DFT-r2SCAN gives tetragonal Y5Si2Sb in No. 140 an energy above hull of 34 meV/atom, a cohesive energy of 4.93 eV/atom, a states at Fermi level of 0.71 per eV per atom, an unenhanced Sommerfeld coefficient of 13.28 mJ/(mol K²), a density of 5.01 g/cm³ and a formation energy with spin-orbit coupling of -0.865 eV/atom.
DFT-PBEsol predicts that rock salt BaTe has a mean linear thermal expansion coefficient at 300 K of 14.70 10⁻⁶/K, a mean Grüneisen parameter at 300 K of 1.452, a heat capacity at constant pressure at 300 K of 50.16 J/(mol K) and an entropy at 298.15 K of 100.04 J/(mol K). In experiments on BaTe (Fm-3m), the standard entropy is 99.6 J/(mol K) (298 K).
DFT-r2SCAN predicts that tetragonal Y2NbPt3Si4 in No. 115 has an energy above hull of 65 meV/atom, a cohesive energy of 6.08 eV/atom, a states at Fermi level of 0.33 per eV per atom, an unenhanced Sommerfeld coefficient of 7.9 mJ/(mol K²), a density of 9.08 g/cm³ and a formation energy with spin-orbit coupling of -1.035 eV/atom.
DFT-r2SCAN gives orthorhombic Fe7Ge4 in No. 63 an energy above hull of 92 meV/atom, a cohesive energy of 4.35 eV/atom, a states at Fermi level of 0.54 per eV per atom, an unenhanced Sommerfeld coefficient of 14.0 mJ/(mol K²) and a density of 7.98 g/cm³.
DFT-r2SCAN predicts that orthorhombic Ca3CuGa2 in No. 62 has an energy above hull of 37 meV/atom, a cohesive energy of 3.01 eV/atom, a states at Fermi level of 0.60 per eV per atom, an unenhanced Sommerfeld coefficient of 8.52 mJ/(mol K²) and a density of 3.54 g/cm³.
DFT-r2SCAN gives tetragonal Rb2Ag2F5 in No. 123 an energy above hull of 17 meV/atom, a cohesive energy of 3.33 eV/atom, a states at Fermi level of 0.23 per eV per atom, an unenhanced Sommerfeld coefficient of 4.77 mJ/(mol K²) and a density of 4.94 g/cm³.
DFT-r2SCAN predicts that hexagonal CaMg6Zr in No. 187 has an energy above hull of 75 meV/atom, a cohesive energy of 2.23 eV/atom, a states at Fermi level of 0.71 per eV per atom, an unenhanced Sommerfeld coefficient of 13.36 mJ/(mol K²) and a density of 2.41 g/cm³.
PBEsol+DMFT gives Sc3Zr2TiCo6 in Cmmm an electronic heat capacity coefficient γ of 50.33 mJ/(mol K²).
DFT-r2SCAN gives tetragonal Ti8PdAu3 in No. 123 an energy above hull of 51 meV/atom, a cohesive energy of 4.71 eV/atom, a states at Fermi level of 0.53 per eV per atom, an unenhanced Sommerfeld coefficient of 14.9 mJ/(mol K²), a density of 8.93 g/cm³ and a formation energy with spin-orbit coupling of -0.403 eV/atom.
PBEsol+DMFT gives TaNbGe in Fmmm an electronic heat capacity coefficient γ of 4.857 mJ/(mol K²).
DFT-r2SCAN gives SrY2Sn2 in P4/mbm an energy above hull of 202 meV/atom, a cohesive energy of 3.96 eV/atom, a states at Fermi level of 0.56 per eV per atom, an unenhanced Sommerfeld coefficient of 6.60 mJ/(mol K²), a density of 5.44 g/cm³ and a formation energy with spin-orbit coupling of -0.653 eV/atom.
r²SCAN+U gives monoclinic NiCrO(PO4) in No. 15 a vibrational entropy (50 K) of 4.0 J/(mol K), a vibrational entropy (100 K) of 21.6 J/(mol K), a vibrational entropy (200 K) of 71.2 J/(mol K), a vibrational entropy (298 K) of 118.4 J/(mol K), a vibrational entropy (600 K) of 227.2 J/(mol K) and a vibrational entropy (1000 K) of 320.8 J/(mol K).
PBEsol+DMFT predicts that Sc3Ir2Co in Cmmm has an electronic heat capacity coefficient γ of 8.526 mJ/(mol K²).
PBEsol+DMFT gives tetragonal Ni5In2Sn in No. 139 an electronic heat capacity coefficient γ of 18.856 mJ/(mol K²).
PBEsol+DMFT gives tetragonal Hf4NiGe in No. 97 an electronic heat capacity coefficient γ of 18.630 mJ/(mol K²).
PBEsol+DMFT predicts that Mo3W in Fm-3m has an electronic heat capacity coefficient γ of 6.704 mJ/(mol K²).
DFT-r2SCAN predicts that orthorhombic BaAuSeF in No. 67 has a vibrational entropy (50 K) of 33.6 J/(mol K), a vibrational entropy (100 K) of 74.4 J/(mol K), a vibrational entropy (200 K) of 132.0 J/(mol K), a vibrational entropy (298 K) of 169.6 J/(mol K), a vibrational entropy (600 K) of 237.6 J/(mol K) and a vibrational entropy (1000 K) of 288.4 J/(mol K).
DFT-r2SCAN gives orthorhombic Mg2Hf3Ag2 in No. 65 an energy above hull of 91 meV/atom, a cohesive energy of 4.07 eV/atom, a states at Fermi level of 0.70 per eV per atom, an unenhanced Sommerfeld coefficient of 11.55 mJ/(mol K²), a density of 9.10 g/cm³ and a formation energy with spin-orbit coupling of -0.030 eV/atom.
PBEsol+DMFT gives rhombohedral CaRhBr6 in No. 148 an electronic heat capacity coefficient γ of 23.352 mJ/(mol K²).
r²SCAN, harmonic, at constant volume gives Ca5ZnO6 in C2/m (element: Zn) a harmonic heat capacity at 298 K by r2SCAN of 252 J/(mol K).
r²SCAN+U+rVV10 gives trigonal Cs3AgMn2Br9 in No. 164 an energy above hull of 19 meV/atom, a states at Fermi level of 0.13 per eV per atom, an unenhanced Sommerfeld coefficient of 4.8 mJ/(mol K²) and a density of 4.79 g/cm³.
PBEsol+DMFT predicts that tetragonal Ta3Ni4 in No. 139 (uniaxial strain ∥ [100]: -2%) has an electronic heat capacity coefficient γ of 9.450 mJ/(mol K²).
r²SCAN+rVV10 predicts that melt-quenched amorphous Sb-Se-Ge (33 at.% Se and 14 at.% Ge, balance Sb) (remark: a learned potential made the glass) has a vibrational entropy at 300 K of 5.36 k_B per atom and a zero-point energy of 21.9 meV/atom.
DFT-r2SCAN predicts that cubic SrCaZnAl in No. 216 has an energy above hull of 103 meV/atom, a cohesive energy of 2.40 eV/atom, a states at Fermi level of 0.61 per eV per atom, an unenhanced Sommerfeld coefficient of 5.76 mJ/(mol K²) and a density of 3.28 g/cm³.
DFT-r2SCAN gives tetragonal ordered Sn0.125Ge0.125Si0.75 in No. 111 a lowest optical phonon at the zone centre (negative if imaginary) of 92.61 cm⁻¹, a mean linear thermal expansion coefficient at 300 K of 3.373 10⁻⁶/K, a mean Grüneisen parameter at 300 K of 0.540, a heat capacity at constant pressure at 300 K of 20.93 J/(mol K) and an entropy at 298.15 K of 23.23 J/(mol K).
DFT-PBEsol gives rhombohedral BiInSe2 in No. 166 a lowest optical phonon at the zone centre (negative if imaginary) of 63.80 cm⁻¹, a mean linear thermal expansion coefficient at 300 K of 19.14 10⁻⁶/K, a mean Grüneisen parameter at 300 K of 1.616, a heat capacity at constant pressure at 300 K of 100.84 J/(mol K) and an entropy at 298.15 K of 194.36 J/(mol K).
r²SCAN+rVV10 gives monoclinic Ta2NbSe6 in No. 12 an energy above hull of 23 meV/atom, a cohesive energy of 5.35 eV/atom, a states at Fermi level of 0.41 per eV per atom, an unenhanced Sommerfeld coefficient of 8.73 mJ/(mol K²), a density of 7.56 g/cm³ and a formation energy with spin-orbit coupling of -0.938 eV/atom.
DFT-r2SCAN gives orthorhombic Fe15Ge in No. 65 an energy above hull of 0.0 meV/atom, a cohesive energy of 4.65 eV/atom, a states at Fermi level of 0.50 per eV per atom, an unenhanced Sommerfeld coefficient of 18.7 mJ/(mol K²) and a density of 8.00 g/cm³.
r²SCAN+U gives tetragonal CuMg14MnO16 in No. 123 an energy above hull of 38 meV/atom, a states at Fermi level of 0.06 per eV per atom, an unenhanced Sommerfeld coefficient of 4.8 mJ/(mol K²) and a density of 3.94 g/cm³.
PBEsol+DMFT gives tetragonal PtNi8 in No. 139 an electronic heat capacity coefficient γ of 158.22 mJ/(mol K²).
DFT-r2SCAN predicts that orthorhombic Y4PtSe3 in No. 65 has an energy above hull of 29 meV/atom, a cohesive energy of 5.58 eV/atom, a states at Fermi level of 0.51 per eV per atom, an unenhanced Sommerfeld coefficient of 9.60 mJ/(mol K²), a density of 6.68 g/cm³ and a formation energy with spin-orbit coupling of -1.863 eV/atom.
DFT-r2SCAN gives monoclinic CeHo5N6 in No. 12 an energy above hull of 11 meV/atom, a states at Fermi level of 0.26 per eV per atom, an unenhanced Sommerfeld coefficient of 7.4 mJ/(mol K²) and a density of 10 g/cm³.